tetragonal intermetallic TaPt8 (I4/mmm)
functional: DFT (r2SCAN)
nearest neighbours (Pt–Pt): 2.73 Å
nearest neighbours (Ta–Pt): 2.75 Å

tetragonal intermetallic Ir5Pt4 (I4/mmm)
functional: DFT (r2SCAN)
nearest neighbours (Ir–Ir): 2.69 Å
nearest neighbours (Ir–Pt): 2.70 Å

tetragonal intermetallic ScMg2Zn (I4/mmm)
functional: DFT (r2SCAN)
nearest neighbours (Sc–Zn): 2.79 Å
nearest neighbours (Mg–Zn): 2.83 Å
nearest neighbours (Mg–Mg): 3.17 Å

orthorhombic BaLu2Te4 (barium lutetium telluride) (Pnma)
functional: r²SCAN+rVV10
nearest neighbours (Lu–Te): 2.98 Å
nearest neighbours (Ba–Te): 3.50 Å

monoclinic CuNbO3 (copper niobium oxide) (C2/m)
functional: DFT (r2SCAN)
nearest neighbours (Cu–O): 1.79 Å
nearest neighbours (Nb–O): 1.79 Å

trigonal K3AcB2O6 (P-3m1)
functional: DFT (r2SCAN)
nearest neighbours (B–O): 1.38 Å
nearest neighbours (Ac–O): 2.50 Å
nearest neighbours (K–O): 2.69 Å

CsSnIO6 (P312)
functional: DFT (r2SCAN)
nearest neighbours (I–O): 1.90 Å
nearest neighbours (Sn–O): 2.08 Å
nearest neighbours (Cs–O): 3.07 Å

orthorhombic Li3AuS2 (lithium gold sulfide) (Ibam)
functional: DFT (r2SCAN)
nearest neighbours (Au–S): 2.32 Å
nearest neighbours (Li–S): 2.47 Å

LaRh2SnSb (P4/nmm)
functional: DFT (r2SCAN)
nearest neighbours (Rh–Sb): 2.57 Å
nearest neighbours (Rh–Sn): 2.66 Å
nearest neighbours (La–Rh): 3.41 Å

monoclinic Rb3Ni2Cl8 (rubidium nickel chloride) (C2)
functional: r²SCAN+U+rVV10
nearest neighbours (Ni–Cl): 2.20 Å
nearest neighbours (Rb–Cl): 3.20 Å

orthorhombic intermetallic Sc2CuZn3 (Pmm2)
functional: DFT (r2SCAN)
nearest neighbours (Cu–Zn): 2.46 Å
nearest neighbours (Zn–Zn): 2.48 Å
nearest neighbours (Sc–Cu): 2.86 Å
nearest neighbours (Sc–Zn): 2.86 Å

tetragonal intermetallic CrMnPd14 (P4/mmm)
functional: DFT (r2SCAN)
nearest neighbours (Cr–Pd): 2.73 Å
nearest neighbours (Pd–Pd): 2.73 Å
nearest neighbours (Mn–Pd): 2.74 Å

RbAgZrTe3 (P21/m)
functional: r²SCAN+rVV10
nearest neighbours (Ag–Te): 2.78 Å
nearest neighbours (Zr–Te): 2.84 Å
nearest neighbours (Rb–Te): 3.59 Å

Zr2Ti3S2 (C2/m)
functional: DFT (r2SCAN)
nearest neighbours (Ti–S): 2.47 Å
nearest neighbours (Zr–S): 2.73 Å

orthorhombic Mg2RhP (magnesium rhodium phosphide) (Amm2)
functional: DFT (r2SCAN)
nearest neighbours (Rh–P): 2.26 Å
nearest neighbours (Mg–P): 2.67 Å

rhombohedral HfSnO3 (hafnium tin oxide) (R-3)
functional: r²SCAN+rVV10
nearest neighbours (Hf–O): 2.08 Å
nearest neighbours (Sn–O): 2.15 Å

orthorhombic NaAg2CuCl5 (sodium silver copper chloride) (Cmc21)
functional: r²SCAN+U+rVV10
nearest neighbours (Cu–Cl): 2.19 Å
nearest neighbours (Ag–Cl): 2.62 Å
nearest neighbours (Na–Cl): 2.69 Å

orthorhombic intermetallic Sc2Ir5Sn (Pbam)
functional: DFT (r2SCAN)
nearest neighbours (Sc–Ir): 2.70 Å
nearest neighbours (Ir–Ir): 2.71 Å
nearest neighbours (Ir–Sn): 2.73 Å

monoclinic Sc4CNSe2 (P2/m)
functional: DFT (r2SCAN)
nearest neighbours (Sc–C): 2.32 Å
nearest neighbours (Sc–N): 2.33 Å
nearest neighbours (Sc–Se): 2.71 Å

cubic SrIrF6 (strontium iridium fluoride) (Fm-3m)
functional: DFT (r2SCAN)
nearest neighbours (Ir–F): 1.94 Å
nearest neighbours (Sr–F): 2.40 Å

monoclinic RbHSO4 (P21/c)
functional: DFT (r2SCAN)
nearest neighbours (H–O): 1.01 Å
nearest neighbours (S–O): 1.45 Å
nearest neighbours (Rb–O): 2.91 Å

monoclinic Li2MnAsO7C (P21/m)
functional: r²SCAN+U
nearest neighbours (C–O): 1.26 Å
nearest neighbours (As–O): 1.68 Å
nearest neighbours (Mn–O): 1.90 Å
nearest neighbours (Li–O): 1.98 Å

monoclinic K2TlInI4 (potassium thallium indium iodide) (P2/m)
functional: r²SCAN+rVV10
nearest neighbours (K–I): 3.48 Å
nearest neighbours (In–I): 3.49 Å
nearest neighbours (Tl–I): 3.50 Å

monoclinic Mo2Ti4C3P3 (C2/c)
functional: DFT (r2SCAN)
nearest neighbours (Mo–C): 2.12 Å
nearest neighbours (Ti–C): 2.13 Å
nearest neighbours (Ti–P): 2.48 Å